Computed values

With DFT (PBEsol), we obtain for half-Heusler SnPtSc a ρ(300 K) of 29 μΩ cm.
With DFT (r2SCAN), we obtain for Al2CaGeO6 (space group C2/c) a convex hull distance ΔE_hull of 84 meV atom⁻¹, a cohesive energy of the solid of 5.89 eV atom⁻¹ and a ρ of 3.57 g cm⁻³.
With Boltzmann equation in the hybrid HSE06, we obtain for WNiSrBaO6 (space group F-43m) (temperature: 300) a mean relative phonon linewidth at room temperature (BTE, HSE06) of 3.83 % and an off-diagonal share of the lattice thermal conductivity at room temperature in an HSE06 BTE calculation of 17.94 %.
Calculations on Mg2SrP2 (space group P-3m1) (uniaxial strain ε = +2.4% along [0001]) with DFT (PBEsol) yield a lowest optical phonon frequency at Γ (imaginary shown as negative) of 121.6 cm^-1, an average lattice thermal conductivity at room temperature of 5.946 W m⁻¹ K⁻¹, a κL perpendicular to c at room temperature of 6.430 W m⁻¹ K⁻¹, a lattice thermal conductivity κL along c at room temperature of 4.979 W m⁻¹ K⁻¹ and a κl,avg (300 K, no isotope scattering) of 6.023 W m⁻¹ K⁻¹.
Calculations on SnZr3O4F6 (space group Fm-3m) with r²SCAN shifted to the HSE06 gap yield a n∞ of 2.01, an optical dielectric constant of 4.06, a refractive index n (λ = 589 nm) of 2.06, a constringence of 29, a direct absorption onset at α = 1 μm⁻¹ of 4.14 eV and a theoretical absorption onset relative to the band gap of 0.83 eV.
With r²SCAN+rVV10, we obtain for a HfPdSn(100)/PbClF(001) stack a W_sep of 0.63 J m⁻², a shortest nearest-neighbour distance across the interface of 2.45 Å and an interface dipole (ID) of -0.51 eV.
With DFT (r2SCAN), we obtain for SnSrBa (space group Pnma) an elastic stiffness constant C44 of 18.0 GPa, an elastic stiffness constant C55 of 15.3 GPa and an elastic stiffness constant C66 of 21.3 GPa.
With DFT (r2SCAN), we obtain for a (100) slab of BiAg3Se4 (space group C2/m) (terminated by Se over 2 Ag) a work function of 5.5 eV.
With r²SCAN+rVV10, we obtain for Cd2Mg2KAs3 (space group R-3m) a convex hull distance ΔE_hull of 0.0 meV atom⁻¹, a cohesive energy of the solid of 2.63 eV atom⁻¹ and a ρ of 4.42 g cm⁻³.
With RPBE, we obtain for BaGd2ZnO5 (space group Pnma) (remark: of the electrons alone, at long wavelengths) an index of refraction of 2.18 and a n_max − n_min of 0.0321.
With DFT (r2SCAN), we obtain for HoIrSi3 (space group I4mm) an elastic stiffness constant C11 of 223 GPa, an elastic stiffness constant C12 of 81.2 GPa, an elastic stiffness constant C13 of 103 GPa, an elastic stiffness constant C33 of 258 GPa, an elastic stiffness constant C44 of 65.8 GPa and an elastic stiffness constant C66 of 54.1 GPa.
With r²SCAN with HSE06 band edges, we obtain for the Ta3B4–InAs(100) interface (remark: this method failed its lab check) an n-type Schottky barrier of -0.36 eV and a p-type Schottky barrier of 0.61 eV.